Calculated properties

Zn2Al3GaO8 in R-3m | r²SCAN | cell volume V (hexagonal axes): 404.9 Å³ | number of formula units Z: 3
monoclinic La2Ni4Sb2CN in C2/m | PET-OMAD-S (machine-learned potential) | cell volume V: 324.5 Å³ | number of formula units Z: 2
tetragonal Ru3Ag in P4/mmm | MACE-MPA-0 (machine-learned potential) | cell volume V (Z = 1): 59.25 Å³ | volume per atom: 14.81 Å³
Si in Imma | r²SCAN | cell volume V (24 atoms): 498.2 Å³ | volume per atom: 20.76 Å³
half-Heusler ErNiSb in F-43m | GGA-PBEsol | cell volume V: 244.3 Å³ | number of atoms in the cell: 12
CuPt-ordered In0.5Ga0.5As in R3m | GGA-PBE | cell volume V (hexagonal axes): 323.7 Å³ | number of atoms in the cell: 12 | volume per atom: 26.98 Å³
monoclinic HgPb2Br4 in C2/m | r²SCAN | cell volume V (Z = 2): 544.4 Å³
Sr2Mg15Hg2 in R-3m | r²SCAN | cell volume V (hexagonal axes): 1430 Å³ | number of atoms in the cell: 57
cubic Ba2CaTeO6 in Fm-3m | PET-OMAD-S+D3(BJ) (machine-learned potential) | cell volume V (Z = 4): 587.2 Å³
Hf2SiGeO8 in Cmmm | GGA-PBEsol | cell volume V: 252.0 Å³ | number of atoms in the cell: 24
tetragonal RaAgSH in P4/nmm | PET-MAD-S 1.6 (machine-learned potential) | cell volume V: 184.0 Å³ | number of atoms in the cell: 8
In2Al3P2As3 in R3m | MACE-MPA-0 (machine-learned potential) | cell volume V (hexagonal axes): 733.3 Å³ | number of atoms in the cell: 30